First-principles data

| Formula | Space group | Functional | Result |
|---|---|---|---|
| BeCu₂SiSe₄ | I4̄2m, #121 | SCAN | cell volume V 314.2 Å³; number of atoms in the cell 16 |
| Ti₉C₂N₄ | P3̄c1, #165 | PBEsol | conventional cell volume (30 atoms) 334.5 Å³; volume per atom 11.15 Å³ |
| Sc₂HfN₃ | P6₃/mmc, #194 | r2SCAN | volume of the conventional unit cell 137.0 Å³; number of formula units Z 2 |
| Ga2Ge2O7 | C2/c | r²SCAN+rVV10 | unit cell volume (44 atoms) 521.8 Å³ |